Crystal & Space group & System & Functional & Remark & Result \\
\hline
C3H4AgN3 & #33 & - & r2SCAN and r2SCAN+rVV10 & signs depend on the cell's orientation & electronic contribution to the electro-optic coefficient r51 0.53 pm/V; electronic contribution to the electro-optic coefficient r13 0.43 pm/V; electronic contribution to the electro-optic coefficient r42 -0.30 pm/V; electronic contribution to the electro-optic coefficient r23 -0.24 pm/V; electronic contribution to the electro-optic coefficient r33 -0.11 pm/V \\
(100) TiK2F5 surface & #71 & 8.0 Å thick film & HSE06 & - & maximum local spin moment 0.776 μB \\
ordered Hg0.4Cd0.6S & #160 & - & r²SCAN & - & mass density 5.818 g/cc; mean NN distance 2.551 angstrom; lattice parameter along the a axis 4.175 angstrom; lattice parameter c 50.97 angstrom; ⟨d⟩ from the Cd site to its 4 NNs 2.548 angstrom \\
crystalline Hf/HfSiO4, with 7 O/nm² at the interface & - & - & r2SCAN with HSE06 band edges & a learned potential made the glass; doubtful & Φ_Bp 4.825 eV \\
Cu7LaO12 & #204 & - & r²SCAN & - & cell volume per atom 10 Å³ per atom \\
Co3Pt3Cu & Cm & - & HSE06 & - & average DOS within approximately ±0.2 eV of the Fermi level 0.309 states/eV per atom; spin polarization around the Fermi energy -19.60 %; maximum local spin moment 2.299 μB \\
Pu4Ba3O12 & #12 & - & r2SCAN+U & - & energy above the convex hull 59 meV atom⁻¹; mass density 8.04 g/cc \\
a-SiZnOx (Si:Zn = 72:28) & - & - & r²SCAN & a learned potential made the glass & low-frequency dielectric constant 5.340 \\
CdHf6N4 & Cmcm & neutral N vacancy & r²SCAN & - & change in total cell magnetization due to one vacancy 0.00 μB \\
Al2TeS2 & #9 & - & HSE06 & - & total magnetic moment per atom 0.0 μB/atom \\
Ta4MnSe8 & #216 & - & r²SCAN & - & V_zz(Mn) 0.009 ×10²¹ V/m²; electric field gradient asymmetry η at the manganese nucleus 0.00; abs(C_Q) for Mn 0.074 MHz; max. NQR freq. (Mn) 0.022 MHz; V_zz(Ta) 2.26 ×10²¹ V/m²; electric field gradient asymmetry η at the tantalum nucleus 0.01 \\
InGaP2(100) [zincblende (110)] with a DyH2(111) overlayer & - & - & r2SCAN+rVV10 & - & shortest interatomic distance across the interface 1.87 angstrom; interfacial dipole -1.65 eV \\